Simulation summary

crystal  symmetry  theory  remark  result
LaIrAg  Imma  HSE06  -  volume of the conventional unit cell 245.3 Å³; number of atoms in the cell 12
Mo$_2$SnF$_8$  P$\bar{1}$  r2SCAN  -  conventional cell volume (Z = 2) 370.3 Å³; volume per atom 16.83 Å³
NbAlAs$_2$Br$_2$  P2/m  r²SCAN+D3(BJ)  -  volume of the unit cell 138.3 Å³; number of formula units Z 1
VMoS$_4$  P2/m  BEEF-vdW  doubtful: it relaxed to a cell whose proportions differ from the given one's by over 8%  unit cell volume (6 atoms) 114.4 Å³